First-principles data

[GGA-PBEsol] La2Ir2Ag [Immm] (remark: without LO-TO splitting): top optical phonon = 177 cm-1
[r²SCAN] Ni2YLaGe4 [Amm2, No. 38], +1.5% (001) biaxial strain: density of states within about 0.2 eV of the Fermi level = 0.433 states/eV per atom, energy relative to the unstrained cell = 3.410 meV/atom, mean in-plane stress, positive in tension = 2.049 GPa
[r²SCAN] Ba2Pd [I41/amd]: electrons per atom (filled shells, Ba 5p) = 6.0, band centre from the Fermi level (filled shells, Ba 5p) = -14.30 eV, electrons per atom (filled shells, Pd 4d) = 9.7, band centre from the Fermi level (filled shells, Pd 4d) = -2.85 eV
[r²SCAN] Mg2CdZnO4 [I-42m]: volume = 12.8 Å³/atom
[r²SCAN] SnAuPd4 [C2/m, No. 12]: electrons per atom (filled shells, Pd 4d) = 9.4, band centre from the Fermi level (filled shells, Pd 4d) = -2.59 eV, electrons per atom (filled shells, Au 5d) = 9.7, band centre from the Fermi level (filled shells, Au 5d) = -4.48 eV, electrons per atom (filled shells, Sn 5s) = 1.4, band centre from the Fermi level (filled shells, Sn 5s) = -8.22 eV
[r2SCAN with HSE06 band edges] aluminum phosphide (110)–molybdenum disilicide interface (remark: this method failed a lab check: a barrier's change between two contacts on one III–V crystal; this method failed a lab check: a barrier's change between two nitrides or other such compounds on Si or Ge): electron barrier = 0.744 eV, hole barrier = 1.51 eV
[r2SCAN+rVV10] Ac2NI3 [C2/m, No. 12]: volume = 36.2 Å³/atom
[r2SCAN+rVV10] Tl2SiS3 [P-1, No. 2]: bulk modulus = 22 GPa
[r2SCAN+rVV10] TlGeICl2 [Cm]: calculated band gap = 0.81 eV
[r2SCAN+rVV10 with HSE06 band edges] hexagonal boron nitride, H_i center (remark: The perfect crystal gains by a distortion that a defect or a carrier set off in another calculation, so it is probably unstable at 0 K, and these numbers are for the undistorted form): transition level above valence band (+1/-1) = 2.81 eV, transition level below conduction band (+1/-1) = 2.06 eV
[GGA-PBEsol] TiTaNiGa5 [P4/mmm], on the lattice of TiTaNiAl5: elastic constant C13 = 81.00 GPa, elastic constant C33 = 213.9 GPa, elastic constant C44 = 59.14 GPa, largest spin moment on one atom = 0.355 μB, Poisson's ratio (Hill average) = 0.286, longitudinal speed of sound in a polycrystal = 4.918 km/s
[r²SCAN] IrP3O9 [P-1], (01-1) surface, ending in O over P: outer atoms move out from slab middle (O) = -0.04 Å
[r2SCAN+SOC] Nb3Bi5O15 [Pnc2, No. 30] (remark: The holes are so heavy that they may hop rather than move in bands, which the calculation assumes): undoped conductivity over relaxation time (b, 900 K) = 0.00020 ×10¹⁸ per Ω m s
[r²SCAN] Ru2ScGe [P4/mmm, No. 123]: elastic constant (C11) = 307 GPa, elastic constant (C12) = 173 GPa, elastic constant (C13) = 126 GPa, elastic constant (C33) = 334 GPa, elastic constant (C44) = 78.1 GPa, elastic constant (C66) = 117 GPa
[r²SCAN] MoV [Cmmm, No. 65]: unscreened plasma energy of free electrons = 7.37 eV, least unscreened plasma energy over polarisations = 6.93 eV, lowest plasmon = 10.93 eV, plasmonic quality −ε1/ε2 at 633 nm = 0.11, sunlight absorbed by an opaque piece = 34 %, daylight through a 10 nm film = 15 %
[r2SCAN+rVV10] Cu2CdSiTe2S2 [Fmm2]: lattice thermal conductivity along a at 300 K by the Boltzmann equation in r2SCAN = 2.61 W/(m K), lattice thermal conductivity along b at 300 K by the Boltzmann equation in r2SCAN = 2.59 W/(m K), lattice thermal conductivity along c at 300 K by the Boltzmann equation in r2SCAN = 1.95 W/(m K), free path beyond which half of the heat is carried at 300 K by the Boltzmann equation in r2SCAN = 58.0 nm, mean lattice thermal conductivity with one isotope of each element at 300 K by the Boltzmann equation in r2SCAN = 2.41 W/(m K), share of the heat-carrying phonons' scattering that is by four-phonon collisions at 300 K by the Boltzmann equation in r2SCAN = 16.6 %